Q: What does DFT (r2SCAN) give for Na2PaIrO6 in C2/m, monoclinic?
A: The E_hull is 56 meV/atom, the cohesive energy of the solid is 5.48 eV atom⁻¹, the N(E_F) is 0.29 per eV per atom, the Sommerfeld parameter γ from the bare DOS at E_F is 6.9 mJ/(mol K²), the crystal density is 7.27 g/cc and the formation enthalpy with spin-orbit coupling is -2.246 eV atom⁻¹.

Q: What does DFT (r2SCAN) give for Mg3Pd2 in R-3, rhombohedral?
A: The E_hull is 74 meV/atom, the cohesive energy of the solid is 3.20 eV atom⁻¹, the N(E_F) is 0.33 per eV per atom, the Sommerfeld parameter γ from the bare DOS at E_F is 3.90 mJ/(mol K²) and the crystal density is 5.29 g/cc.

Q: What does DFT (r2SCAN) give for ErPtAl in Pnma, orthorhombic (remark: 4f levels left out)?
A: The E_hull is 0.0 meV/atom, the N(E_F) is 0.41 per eV per atom, the Sommerfeld parameter γ from the bare DOS at E_F is 2.88 mJ/(mol K²), the crystal density is 11.28 g/cc and the formation enthalpy with spin-orbit coupling is -1.268 eV atom⁻¹.

Q: What does r2SCAN+rVV10 give for BaSr3Pd in Pmn2_1, orthorhombic?
A: The E_hull is 6 meV/atom, the cohesive energy of the solid is 2.77 eV atom⁻¹, the N(E_F) is 0.62 per eV per atom, the Sommerfeld parameter γ from the bare DOS at E_F is 7.35 mJ/(mol K²) and the crystal density is 3.59 g/cc.

Task: estimate the DFT (r2SCAN) result for Ba3IrIn2 in C2/c.
Answer: E_hull 89 meV/atom, cohesive energy of the solid 3.41 eV atom⁻¹, N(E_F) 0.73 per eV per atom, Sommerfeld parameter γ from the bare DOS at E_F 10.32 mJ/(mol K²), crystal density 6.13 g/cc and formation enthalpy with spin-orbit coupling -0.397 eV atom⁻¹

Q: What does DFT (r2SCAN) give for VCrRu in Amm2, orthorhombic?
A: The E_hull is 57 meV/atom, the cohesive energy of the solid is 4.98 eV atom⁻¹, the N(E_F) is 0.68 per eV per atom, the Sommerfeld parameter γ from the bare DOS at E_F is 4.80 mJ/(mol K²) and the crystal density is 8.56 g/cc.

Q: What does DFT (r2SCAN) give for YV6Sn2Ge4 in P6/mmm, hexagonal?
A: The E_hull is 69 meV/atom, the cohesive energy of the solid is 4.56 eV atom⁻¹, the N(E_F) is 0.26 per eV per atom, the Sommerfeld parameter γ from the bare DOS at E_F is 8.1 mJ/(mol K²), the crystal density is 7.22 g/cc and the formation enthalpy with spin-orbit coupling is -0.394 eV atom⁻¹.

Q: What does DFT (r2SCAN) give for MgCuAl3 in Pnma, orthorhombic?
A: The E_hull is 41 meV/atom, the cohesive energy of the solid is 3.39 eV atom⁻¹, the N(E_F) is 0.26 per eV per atom, the Sommerfeld parameter γ from the bare DOS at E_F is 3.05 mJ/(mol K²) and the crystal density is 3.34 g/cc.

Task: estimate the DFT (r2SCAN) result for Ba6NiAg3 in P2_1/c, monoclinic.
Answer: E_hull 65 meV/atom, cohesive energy of the solid 2.65 eV atom⁻¹, N(E_F) 0.69 per eV per atom, Sommerfeld parameter γ from the bare DOS at E_F 16.3 mJ/(mol K²) and crystal density 4.79 g/cc

Q: What does DFT (r2SCAN) give for Na2NiH5 in P4/mmm, tetragonal?
A: The E_hull is 0.0 meV/atom, the cohesive energy of the solid is 2.56 eV atom⁻¹, the N(E_F) is 0.08 per eV per atom, the Sommerfeld parameter γ from the bare DOS at E_F is 1.44 mJ/(mol K²) and the crystal density is 2.21 g/cc.

Task: estimate the DFT (r2SCAN) result for BaZnIn3 in I4mm, tetragonal.
Answer: E_hull 0.0 meV/atom, cohesive energy of the solid 2.62 eV atom⁻¹, N(E_F) 0.37 per eV per atom, Sommerfeld parameter γ from the bare DOS at E_F 4.40 mJ/(mol K²) and crystal density 6.63 g/cc

As measured, Mn5C2 (C2/c) has a density of 7.36 g/cm³ (X-ray).
Q: What does DFT (r2SCAN) give for Mn5C2 in C2/c?
A: The E_hull is 78 meV/atom, the cohesive energy of the solid is 4.48 eV atom⁻¹, the N(E_F) is 0.37 per eV per atom, the Sommerfeld parameter γ from the bare DOS at E_F is 6.09 mJ/(mol K²) and the crystal density is 6.85 g/cc.

Q: What does DFT (r2SCAN) give for FeNi4Zn5 in P4/mmm?
A: The E_hull is 26 meV/atom, the cohesive energy of the solid is 3.26 eV atom⁻¹, the N(E_F) is 0.35 per eV per atom, the Sommerfeld parameter γ from the bare DOS at E_F is 8.3 mJ/(mol K²) and the crystal density is 8.70 g/cc.

Task: estimate the DFT (r2SCAN) result for Zr2Pt4Zn3 in C2/m, monoclinic.
Answer: E_hull 53 meV/atom, cohesive energy of the solid 5.12 eV atom⁻¹, N(E_F) 0.30 per eV per atom, Sommerfeld parameter γ from the bare DOS at E_F 6.30 mJ/(mol K²), crystal density 13.4 g/cc and formation enthalpy with spin-orbit coupling -0.818 eV atom⁻¹

Task: estimate the DFT (r2SCAN) result for BaMg2Ir2 in I4/mmm, tetragonal.
Answer: E_hull 72 meV/atom, cohesive energy of the solid 4.22 eV atom⁻¹, N(E_F) 0.16 per eV per atom, Sommerfeld parameter γ from the bare DOS at E_F 1.90 mJ/(mol K²), crystal density 8.56 g/cc and formation enthalpy with spin-orbit coupling -0.255 eV atom⁻¹

Q: What does DFT (r2SCAN) give for Mn17Fe12 in I-43m?
A: The E_hull is 112 meV/atom, the cohesive energy of the solid is 3.71 eV atom⁻¹, the N(E_F) is 0.57 per eV per atom, the Sommerfeld parameter γ from the bare DOS at E_F is 38.6 mJ/(mol K²) and the crystal density is 6.99 g/cc.

Task: estimate the DFT (r2SCAN) result for ZrNi4Ga2Al in R-3m, rhombohedral.
Answer: E_hull 76 meV/atom, cohesive energy of the solid 4.69 eV atom⁻¹, N(E_F) 0.60 per eV per atom, Sommerfeld parameter γ from the bare DOS at E_F 11.28 mJ/(mol K²) and crystal density 7.75 g/cc

Task: estimate the DFT (r2SCAN) result for SrCa3Mg3 in Cmmm, orthorhombic.
Answer: E_hull 96 meV/atom, cohesive energy of the solid 1.87 eV atom⁻¹, N(E_F) 0.73 per eV per atom, Sommerfeld parameter γ from the bare DOS at E_F 12.04 mJ/(mol K²) and crystal density 1.84 g/cc

Task: estimate the r2SCAN+rVV10 result for Li3PaTi2Te6 in C2/m, monoclinic.
Answer: E_hull 18 meV/atom, cohesive energy of the solid 4.06 eV atom⁻¹, N(E_F) 0.07 per eV per atom, Sommerfeld parameter γ from the bare DOS at E_F 1.8 mJ/(mol K²), crystal density 6.07 g/cc and formation enthalpy with spin-orbit coupling -1.008 eV atom⁻¹

Task: estimate the DFT (r2SCAN) result for Nb3NiN in Cmcm, orthorhombic.
Answer: E_hull 93 meV/atom, cohesive energy of the solid 6.42 eV atom⁻¹, N(E_F) 1.06 per eV per atom, Sommerfeld parameter γ from the bare DOS at E_F 12.50 mJ/(mol K²) and crystal density 8.44 g/cc

Q: What does DFT (r2SCAN) give for Sc2Ir2Al in Immm, orthorhombic?
A: The E_hull is 54 meV/atom, the cohesive energy of the solid is 6.21 eV atom⁻¹, the N(E_F) is 0.40 per eV per atom, the Sommerfeld parameter γ from the bare DOS at E_F is 4.75 mJ/(mol K²), the crystal density is 9.41 g/cc and the formation enthalpy with spin-orbit coupling is -1.021 eV atom⁻¹.

Q: What does DFT (r2SCAN) give for La2PdAu3Si4 in P-4m2?
A: The E_hull is 36 meV/atom, the cohesive energy of the solid is 4.82 eV atom⁻¹, the N(E_F) is 0.41 per eV per atom, the Sommerfeld parameter γ from the bare DOS at E_F is 9.6 mJ/(mol K²), the crystal density is 9.32 g/cc and the formation enthalpy with spin-orbit coupling is -0.758 eV atom⁻¹.

Task: estimate the DFT (r2SCAN) result for NiRh4AuGa2 in P4/mmm, tetragonal.
Answer: E_hull 102 meV/atom, cohesive energy of the solid 4.74 eV atom⁻¹, N(E_F) 0.65 per eV per atom, Sommerfeld parameter γ from the bare DOS at E_F 12.32 mJ/(mol K²), crystal density 12.04 g/cc and formation enthalpy with spin-orbit coupling -0.306 eV atom⁻¹

Q: What does DFT (r2SCAN) give for FeNiB2 in Amm2, orthorhombic?
A: The E_hull is 0.0 meV/atom, the cohesive energy of the solid is 5.69 eV atom⁻¹, the N(E_F) is 0.28 per eV per atom, the Sommerfeld parameter γ from the bare DOS at E_F is 2.64 mJ/(mol K²) and the crystal density is 7.10 g/cc.